Computed values

[r2SCAN+U] NiAl2O5 (P4/mmm): net magnetization = 0.33 μ_B/atom
[r2SCAN+rVV10 with HSE06 band edges] CuInTe2 (I-42d), Te vacancy defect (VTe): number of unpaired electrons per defect of charge 0 = 0.00, number of unpaired electrons per defect of charge -1 = 1, number of unpaired electrons per defect of charge -2 = 0.00
[r2SCAN+rVV10] Sr-terminated orthorhombic perovskite-structured SrZrO3(101) with an Au(001) overlayer (remark: this method failed a lab check: a work of adhesion's change between two substrates): reversible work per unit area to separate the interface into two free surfaces = 0.91 J/m², work of adhesion (limited to the metal's work of cohesion) = 0.91 J/m², wetting angle θ = 110 deg
[DFT-r2SCAN] Ti3IrC (Imma): resistivity–mean free path product along the worst axis = 14.7 ×10⁻¹⁶ Ω m²
[DFT-PBEsol] PdRhRu12 (P2/m): polycrystalline longitudinal sound velocity = 6.819 km/s, polycrystalline transverse sound velocity = 3.923 km/s, Debye temperature from elastic constants = 545.2 K
[r2SCAN+rVV10] BaBiTe2F (P4/nmm): closest Ba–F contact distance = 2.66 Å, closest Bi–Te contact distance = 2.84 Å
[DFT-r2SCAN] Ti3Rh2Pt2 (001) (C2/m), 12.6 Å film: mean nearest-neighbour distance = 2.532 Å, film thickness (nucleus to nucleus) = 11.16 Å, minimum atomic pair distance r_min = 2.408 Å
[DFT-r2SCAN] BaZnP2 (I4/mmm): interband part of Im ε(ω) at a photon energy of 0.5 eV = 5.6, interband part of Im ε(ω) at a photon energy of 0.75 eV = 4.6, interband part of Im ε(ω) at a photon energy of 1 eV = 7.8, interband part of Im ε(ω) at a photon energy of 1.25 eV = 3.5, interband part of Im ε(ω) at a photon energy of 1.5 eV = 2.5, interband part of Im ε(ω) at a photon energy of 2 eV = 1.9
[DFT-r2SCAN] orthorhombic ZnSnN2 (Pna21): volume per atom = 13.5 Å³/atom
[vdW-DF-C09] Cu2ZnSnSe4 (I-42m): lowest Γ-point phonon frequency excluding acoustic modes (imaginary reported as negative) = 51.31 1/cm
[DFT-HSE06] Sr2SnO3Se (Ama2): lowest Γ-point phonon frequency excluding acoustic modes (imaginary reported as negative) = -71.64 1/cm
[r2SCAN shifted to the HSE06 gap] GdB6O9(OH)3 (R3c): RI at 589 nm (polarization ⊥ c) = 1.56, refractive index at 589 nm for light polarized along c = 1.58
[DFT-r2SCAN] BeZnGa2As2Te2 (021) (P2221): E_surf = 0.54 J/m²
[DFT-PBEsol] beta-CuCNS (R3m), +0.8% uniaxial strain along [11-20]: hole eff. mass (directional harmonic avg.) = 0.643 m_0, energy relative to the unstrained structure = 0.095 meV per atom, σ (uniaxial, tension positive) = 0.307 GPa
[r2SCAN, harmonic] NaBa2Cu3S5 (C2/m): maximum phonon frequency (r2SCAN) = 481 1/cm, lowest phonon frequency at cell-doubling wave vectors from r2SCAN (negative values denote imaginary modes) = 27 1/cm, edge wavenumber ratio ν_high/ν_low for the first gap in the r2SCAN lattice vibration spectrum (1 in the absence of a gap) = 1.59, r2SCAN rms vibrational amplitude of Ba per Cartesian direction at 0 K = 0.0394 Å, Ba phonon band center from r2SCAN = 91 1/cm, Ba-sublattice mean force constant at the r2SCAN level = 77 N/m
[DFT-r2SCAN] Y2Ru5GeB2 (P4/mbm): Drude plasma energy ħΩ_p = 3.62 eV, root-mean-square Fermi velocity = 3.12 ×10⁵ m/s, λ × ρ_0 = 13.9 ×10⁻¹⁶ Ω m², ħω_p,min = 2.84 eV, largest intraband plasma frequency = 4.81 eV, resistivity–mean free path product along the best axis = 9.58 ×10⁻¹⁶ Ω m²
[r2SCAN with HSE06 band edges] GeSiS4 (I-4), Al dopant on a Si site (AlSi) (remark: further charges may be stable): number of unpaired electrons per defect of charge +1 = 0.00, number of unpaired electrons per defect of charge 0 = 1, number of unpaired electrons per defect of charge -1 = 0.00
[HSEsol] TaGeW2Si2 (Amm2), at 15 GPa: theoretical band-gap energy = 0.00 eV
[DFT-HSE06] bixbyite In2O3, Ta at an interstitial site (Ta_i): E(+4/+5) - E_VBM = 1.93 eV, E_CBM - E(+4/+5) = 0.66 eV
[DFT-r2SCAN] BaPr2ZnS5 (I4/mcm): rms thermal displacement of S atoms parallel to c at 298 K = 0.100 Å, u_rms of S perpendicular to c at 298 K = 0.104 Å
[r2SCAN with HSE06 band edges] BiBO3 (P21/c), Pb dopant on a Bi site (PbBi): E(0/+1) - E_VBM = 0.76 eV, E_CBM - E(0/+1) = 3.67 eV, E(−1/0) - E_VBM = 0.85 eV, E_CBM - E(−1/0) = 3.58 eV
[MACE-MPA-0 (machine-learned potential)] V3CrB8 (P6/mmm): incompressibility = 307 GPa
[DD-RSH-CAM] B6O (R-3m), C dopant on an O site (CO) (remark: further charges may be stable): E(−1/0) - E_VBM = 2.39 eV, E_CBM - E(−1/0) = 0.75 eV
[DFT-PBEsol] ScHf2VC4 (P2/m), -4.5% biaxial strain in the (010) plane: volume per atom = 10.5 Å³/atom